First-principles data

r²SCAN+rVV10 run on Ag3Sn5Bi2 (Cmmm) finished: volumetric mass density = 8.73 g cm⁻³, formation energy with respect to competing phases = 68 meV atom⁻¹, cohesive energy (E_coh) = 3.12 eV atom⁻¹, N(EF) = 0.43 per eV per atom
DFT-PBEsol run on CoIn2 (Fddd) finished: volumetric mass density = 9.04 g cm⁻³, formation energy with respect to competing phases = 39 meV atom⁻¹, N(EF) = 0.76 per eV per atom; vs experiment: density = 8.68 g/cm³ (CuMg2 type)
DFT-r2SCAN run on YO (R-3m) finished: volumetric mass density = 4.82 g cm⁻³, formation energy with respect to competing phases = 88 meV atom⁻¹, cohesive energy (E_coh) = 6.62 eV atom⁻¹, N(EF) = 0.18 per eV per atom
DFT-PBEsol run on ordered Ba0.5Sr1.5PtI (Pm) finished: volumetric mass density = 6.723 g cm⁻³, mean nearest-neighbour distance = 3.150 Å, lattice parameter a = 6.269 Å, cell length b = 4.565 Å, unit-cell edge length c = 9.164 Å, conventional-cell β = 100.5 deg
DFT-r2SCAN run on HfS (P63mc) finished: volumetric mass density = 8.406 g cm⁻³, mean nearest-neighbour distance = 2.467 Å, lattice parameter a = 3.447 Å, unit-cell edge length c = 8.083 Å, shortest distance between hafnium and a neighbouring atom = 2.467 Å
r²SCAN+U run on Mg2VWO6 (P1) finished: volumetric mass density = 5.99 g cm⁻³, formation energy with respect to competing phases = 63 meV atom⁻¹
r²SCAN+rVV10 run on amorphous Si61Y39 oxynitride with 29% N (remark: a learned potential made the glass) finished: specific mass = 3.86 g cm⁻³
DFT-r2SCAN run on MgSbF5 (P21/c) finished: volumetric mass density = 4.17 g cm⁻³, formation energy with respect to competing phases = 39 meV atom⁻¹, cohesive energy (E_coh) = 4.26 eV atom⁻¹
r²SCAN+rVV10 run on amorphous Te78Se12As10 (remark: a learned potential made the glass) finished: gravimetric density = 5.531 g cm⁻³, elastic modulus = 19.314 GPa, average number of nearest neighbors per atom = 2.293, mean bond distance = 2.750 Å, formation energy relative to the pure elements = 0.107 eV atom⁻¹
r²SCAN+rVV10 run on amorphous ZnO–Al2O3–Ga2O3–MgO (64.6 mol% ZnO, 22.2 mol% Al2O3, 4.4 mol% Ga2O3, 8.9 mol% MgO) (remark: a learned potential made the glass) finished: specific mass = 4.32 g cm⁻³
DFT-r2SCAN run on Ti2TaTl (P4/mmm) finished: volumetric mass density = 10.76 g cm⁻³, formation energy with respect to competing phases = 15 meV atom⁻¹, cohesive energy (E_coh) = 4.89 eV atom⁻¹, N(EF) = 0.74 per eV per atom
r²SCAN+rVV10 run on amorphous Te59As41 (remark: a learned potential made the glass) finished: specific mass = 5.38 g cm⁻³